DFT results

| compound | symmetry | case | functional | result |
|---|---|---|---|---|
| CoIn3La3Sn2 | P-62m | 119Sn Mössbauer spectrum | r2SCAN | isomer shift against CaSnO3 or SnO2 (Sn) 1.94 mm/s; quadrupole splitting (Sn) 1.50 mm/s; field gradient Vzz (Sn) -18.0 ×10²¹ V/m²; field gradient's asymmetry (Sn) 0.00 |
| In8Mg2Sn | C2/m | 119Sn Mössbauer spectrum | r2SCAN | isomer shift against CaSnO3 or SnO2 (Sn) 2.46 mm/s; quadrupole splitting (Sn) -0.40 mm/s; field gradient Vzz (Sn) 4.68 ×10²¹ V/m²; field gradient's asymmetry (Sn) 0.34 |
| I6PaSn | C2/m | 119Sn Mössbauer spectrum | r²SCAN+rVV10 | isomer shift against CaSnO3 or SnO2 (Sn) 3.99 mm/s; quadrupole splitting (Sn) -0.52 mm/s; field gradient Vzz (Sn) 6.28 ×10²¹ V/m²; field gradient's asymmetry (Sn) 0.09 |
| ErPtSn | P-62m | 119Sn Mössbauer spectrum | r2SCAN | isomer shift against CaSnO3 or SnO2 (Sn) 1.60 mm/s; quadrupole splitting (Sn) -0.65 mm/s; field gradient Vzz (Sn) 7.32 ×10²¹ V/m²; field gradient's asymmetry (Sn) 0.63 |
| MoO2Sn | P2/c | 119Sn Mössbauer spectrum | r2SCAN | isomer shift against CaSnO3 or SnO2 (Sn) 2.85 mm/s; quadrupole splitting (Sn) -1.31 mm/s; field gradient Vzz (Sn) 15.8 ×10²¹ V/m²; field gradient's asymmetry (Sn) 0.06 |
| Cl5CsSn2 | I4/mcm | 119Sn Mössbauer spectrum | r²SCAN+rVV10 | isomer shift against CaSnO3 or SnO2 (Sn) 4.00 mm/s; quadrupole splitting (Sn) -1.32 mm/s; field gradient Vzz (Sn) 14.6 ×10²¹ V/m²; field gradient's asymmetry (Sn) 0.77 |
| Cl8Li2SnU | P-1 | 119Sn Mössbauer spectrum | r2SCAN | isomer shift against CaSnO3 or SnO2 (Sn) 4.35 mm/s; quadrupole splitting (Sn) 0.81 mm/s; field gradient Vzz (Sn) -9.35 ×10²¹ V/m²; field gradient's asymmetry (Sn) 0.54 |
| Tl2CdSnBr6 | R3 | 119Sn Mössbauer spectrum | r²SCAN+rVV10 | isomer shift against CaSnO3 or SnO2 (Sn) 4.17 mm/s; quadrupole splitting (Sn) -0.12 mm/s; field gradient Vzz (Sn) 1.40 ×10²¹ V/m²; field gradient's asymmetry (Sn) 0.00 |
| BiSbSn2 | R-3m | 119Sn Mössbauer spectrum | r²SCAN+rVV10 | isomer shift against CaSnO3 or SnO2 (Sn) 2.56 mm/s |
| δ-AuSn | P63/mmc | 119Sn Mössbauer spectrum | r2SCAN | isomer shift against CaSnO3 or SnO2 (Sn) 2.40 mm/s; quadrupole splitting (Sn) -0.05 mm/s; field gradient Vzz (Sn) 0.55 ×10²¹ V/m²; field gradient's asymmetry (Sn) 0.00 |
| GaPd4SnZn2 | P4/mmm | 119Sn Mössbauer spectrum | r2SCAN | isomer shift against CaSnO3 or SnO2 (Sn) 1.41 mm/s; quadrupole splitting (Sn) 0.33 mm/s; field gradient Vzz (Sn) -3.95 ×10²¹ V/m²; field gradient's asymmetry (Sn) 0.00 |
| Ru2SnY5 | I4/mcm | 119Sn Mössbauer spectrum | r2SCAN | isomer shift against CaSnO3 or SnO2 (Sn) 1.81 mm/s; quadrupole splitting (Sn) 0.07 mm/s; field gradient Vzz (Sn) -0.79 ×10²¹ V/m²; field gradient's asymmetry (Sn) 0.00 |